Simulation summary

Crystal; Symmetry; Method; Result
C13H16N2O2S; #2; r2SCAN+rVV10; "second-order elastic constant C44 7.3 GPa; second-order elastic constant C55 17.3 GPa; second-order elastic constant C66 3.4 GPa; second-order elastic constant C14 2.5 GPa; second-order elastic constant C15 -2.3 GPa; second-order elastic constant C16 -1.3 GPa"
Sc6SiP2Se3; C2/m; r2SCAN; second-order elastic constant C46 -7.5 GPa
InSe (indium monoselenide); #58; r2SCAN+rVV10; "second-order elastic constant C11 24.6 GPa; second-order elastic constant C12 30.5 GPa; second-order elastic constant C13 20.3 GPa; second-order elastic constant C22 125 GPa; second-order elastic constant C23 18.9 GPa; second-order elastic constant C33 72.3 GPa"
SnGe3Se4; Pm; r2SCAN+rVV10; second-order elastic constant C46 1.8 GPa